First-principles data

When FeTi4 (space group I4/m, no. 87) is calculated with EAM (force field), the unit-cell volume (Z = 2) is 161.6 Å³. We ran r²SCAN+rVV10 on Re2MoAs7 (space group Fmm2, no. 42) and found that its unit-cell volume is 1350 Å³ and its number of atoms in the cell is 80. We ran MACE-MPA-0+D3(BJ) (machine-learned potential) on Mg2N2O7 (space group C2/m, no. 12) and found that its unit-cell volume is 208.8 Å³ and its number of formula units Z is 2. When TiZr2InN5 (space group Pmn2_1, no. 31) is calculated with r²SCAN, the unit-cell volume (36 atoms) is 457.9 Å³. When Hf4ZrCN4 (space group Imm2) is calculated with r²SCAN, the unit-cell volume is 235.9 Å³ and the number of atoms in the cell is 20. We ran PET-OMat-S (machine-learned potential) on Ni2Ti2GeSi (space group Pmn2_1, no. 31) and found that its unit-cell volume is 163.1 Å³ and its number of formula units Z is 2. We ran GGA-PBE on Sn3HfSe8 (space group R-3m, no. 166) and found that its unit-cell volume (hexagonal axes, Z = 3) is 1003 Å³. We ran r²SCAN+rVV10 on In2Ba2As3 (space group C2/m, no. 12) and found that its unit-cell volume is 849.8 Å³ and its number of atoms in the cell is 28. When Pt2NiFe (space group P4/mmm, no. 123) is calculated with r²SCAN, the unit-cell volume (4 atoms) is 54.08 Å³ and the volume per atom is 13.52 Å³. We ran r²SCAN+rVV10 on Hf4AgTe8 (space group F-43m, no. 216) and found that its unit-cell volume is 1595 Å³ and its number of atoms in the cell is 52. When AlIn4Sb5 (space group Cm, no. 8) is calculated with LDA, the unit-cell volume is 657.0 Å³ and the number of formula units Z is 2. When AlPd8 (space group I4/mmm, no. 139) is calculated with GGA-PBEsol, the unit-cell volume is 259.0 Å³ and the number of formula units Z is 2. We ran r²SCAN on CrCu2O5 (space group I4_1/a, no. 88) and found that its unit-cell volume is 369.3 Å³ and its number of formula units Z is 4. When Nb4Tl4O13 (space group Pmma, no. 51) is calculated with r²SCAN+rVV10, the unit-cell volume (Z = 2) is 593.0 Å³ and the volume per atom is 14.12 Å³. We ran PET-OMat-S (machine-learned potential) on CdSrGeSe4 (space group Ama2, no. 40) and found that its unit-cell volume (Z = 4) is 818.4 Å³. We ran HSEsol on La3S4 (space group I-43d, no. 220) and found that its unit-cell volume (28 atoms) is 642.6 Å³ and its volume per atom is 22.95 Å³. When Au2Pt2Mo (space group P-3m1, no. 164) is calculated with MACE-MPA-0 (machine-learned potential), the unit-cell volume is 82.61 Å³ and the number of formula units Z is 1. We ran MACE-MPA-0 (machine-learned potential) on AgAl5 (space group P2/m) and found that its unit-cell volume (6 atoms) is 99.60 Å³. When LuAlTeO6 (space group P312) is calculated with HSE, the unit-cell volume is 103.8 Å³ and the number of formula units Z is 1. We ran r²SCAN on V2Sc3YB12 (space group P6/mmm, no. 191) and found that its unit-cell volume (Z = 1) is 170.6 Å³. When IrCdRbBr4Cl2 (space group C2, no. 5) is calculated with GGA-PBEsol, the unit-cell volume (Z = 2) is 578.8 Å³. We ran PBE+D3 on ZnGd2BaO5 (space group Pnma, no. 62) and found that its unit-cell volume is 513.0 Å³ and its number of formula units Z is 4. When Zr2URb2Se6 (space group C2/m, no. 12) is calculated with r²SCAN+rVV10, the unit-cell volume (Z = 2) is 664.0 Å³. We ran r²SCAN on Ag6Au2Ti (space group C2/m, no. 12) and found that its unit-cell volume (18 atoms) is 309.3 Å³.